First-principles data

CaS (100) (Fm-3m) on top of Ta3N5 (001) (Cmcm) by r2SCAN+rVV10 -> interface separation energy 1.00 J/m^2, shortest distance across the interface 2.42 Å, interface dipole (ID) -0.29 eV
MgTiO3 (0001) (R-3) on top of ZnTe (111)A (F-43m), lattice match 3 by r2SCAN+rVV10 -> interface separation energy 0.865 J/m^2, shortest distance across the interface 2.06 Å, interface dipole (ID) -2.09 eV
Cmcm SrSn(010) on P63/mmc Tb(10-11) by r2SCAN+rVV10 -> interface separation energy 1.26 J/m^2, shortest distance across the interface 3.11 Å, Φ(SrSn) − Φ(Tb) -1.09 eV
BaMg2As2 (0001) (P-3m1) on top of ZnS (110) (F-43m) by r2SCAN+rVV10 -> interface separation energy 0.817 J/m^2, shortest distance across the interface 2.41 Å, interface dipole (ID) -1.53 eV
Pt (100) (Fm-3m) on top of PbCl2 (100) (Pnma) by r2SCAN+rVV10 (remark: this method failed a lab check: work of separation) -> interface separation energy 1.04 J/m^2
HfTe2 (0001) (P-3m1) on top of TlI (010) (Cmcm) by r2SCAN+rVV10 (remark: this method failed a lab check: work of separation) -> interface separation energy 0.30 J/m^2
Pd(001) on SrVO3(110) (cubic perovskite structure) by r2SCAN+rVV10 -> work of interfacial separation per unit area 1.37 J/m^2, adhesion energy Wad (capped at twice the metal's surface energy) 1.37 J/m^2, equilibrium contact angle 110 °, film–substrate separation 1.64 Å
Bi (0001) (R-3m) on top of PtS2 (0001) (P-3m1) by r2SCAN+rVV10 (remark: this method failed a lab check: work of separation) -> interface separation energy 0.37 J/m^2
NaBr (100) (Fm-3m) on top of Cu2CdGeTe4 (001) (I-42m) by r2SCAN+rVV10 -> interface separation energy 0.308 J/m^2, shortest distance across the interface 2.63 Å, interface dipole (ID) -0.693 eV
Fm-3m NdSe(100) on Fd-3m LiZn(100) by r2SCAN+rVV10 -> interface separation energy 1.24 J/m^2, shortest distance across the interface 2.52 Å, Φ(NdSe) − Φ(LiZn) -0.81 eV
P-1 HfZrO4(001) [baddeleyite (001)] on Pa-3 MgTe2(100) by r2SCAN+rVV10 -> interface separation energy 0.82 J/m^2, shortest distance across the interface 2.02 Å, interface dipole (ID) -0.57 eV
LaOCl (001) (P4/nmm) on top of As2Te3 (100) (C2/m) by r2SCAN+rVV10 -> interface separation energy 0.214 J/m^2, shortest distance across the interface 3.44 Å, interface dipole (ID) 0.231 eV